Computed values

When tetragonal FePrGe3 in I4mm is calculated with r²SCAN, the average self-force constant of Pr is 94 N/m, the average self-force constant of Fe is 205 N/m and the average self-force constant of Ge is 107 N/m. We ran r²SCAN+rVV10 on AgCuIn2Te4 in I-42m and found that its average self-force constant of Ag is 55 N/m, its average self-force constant of Cu is 68 N/m, its average self-force constant of In is 109 N/m and its average self-force constant of Te is 115 N/m. We ran r²SCAN+rVV10 on C14H24Cl12MnN8Nb6 in Fm-3m and found that its average self-force constant of Mn is 102 N/m, its average self-force constant of Nb is 335 N/m, its average self-force constant of C is 792 N/m, its average self-force constant of N is 687 N/m, its average self-force constant of H is 234 N/m and its average self-force constant of Cl is 108 N/m. When CuAl2CrTi2S8 in Cm is calculated with r²SCAN, the average self-force constant of Cu is 90 N/m, the average self-force constant of Al is 148 N/m, the average self-force constant of Cr is 169 N/m, the average self-force constant of Ti is 165 N/m and the average self-force constant of S is 156 N/m. We ran r²SCAN on orthorhombic SnO2 in Pbcn and found that its average self-force constant of Sn is 415 N/m and its average self-force constant of O is 240 N/m. We ran r²SCAN+rVV10 on monoclinic CdMgTe2 in Pm and found that its average self-force constant of Mg is 77 N/m, its average self-force constant of Cd is 76 N/m and its average self-force constant of Te is 92 N/m. We ran r²SCAN+U on Cs2CoSiO4 in Cmc21 and found that its average self-force constant of Cs is 42 N/m, its average self-force constant of Co is 208 N/m, its average self-force constant of Si is 692 N/m and its average self-force constant of O is 249 N/m. When tetragonal CdO in I4/mcm is calculated with r²SCAN, the average self-force constant of Cd is 144 N/m and the average self-force constant of O is 127 N/m. We ran r²SCAN on MoPt2-type Pt2W and found that its average self-force constant of W is 197 N/m and its average self-force constant of Pt is 224 N/m. We ran r²SCAN on FeB-type LaSi and found that its average self-force constant of La is 93 N/m and its average self-force constant of Si is 93 N/m. When orthorhombic CdCs2Te2 in Ibam is calculated with r²SCAN+rVV10, the average self-force constant of Cs is 23 N/m, the average self-force constant of Cd is 73 N/m and the average self-force constant of Te is 60 N/m. When tetragonal PtZn2O4 in P4_322 is calculated with r²SCAN, the average self-force constant of Zn is 153 N/m, the average self-force constant of Pt is 709 N/m and the average self-force constant of O is 232 N/m. When orthorhombic AlPd2 in Pnma is calculated with r²SCAN, the average self-force constant of Pd is 137 N/m and the average self-force constant of Al is 112 N/m. We ran r²SCAN on rhombohedral ScZn2BiO6 in R3 and found that its average self-force constant of Bi is 466 N/m, its average self-force constant of Zn is 137 N/m, its average self-force constant of Sc is 221 N/m and its average self-force constant of O is 181 N/m. We ran r²SCAN on trigonal Cu2Mg2Ca3P4 in P-3m1 and found that its average self-force constant of Ca is 76 N/m, its average self-force constant of Mg is 117 N/m, its average self-force constant of Cu is 79 N/m and its average self-force constant of P is 126 N/m. We ran r²SCAN+rVV10 on rhombohedral TbH2Br in R-3m and found that its average self-force constant of Tb is 190 N/m, its average self-force constant of H is 65 N/m and its average self-force constant of Br is 83 N/m. When half-Heusler SnRhTa is calculated with r²SCAN, the average self-force constant of Ta is 215 N/m, the average self-force constant of Rh is 238 N/m and the average self-force constant of Sn is 196 N/m.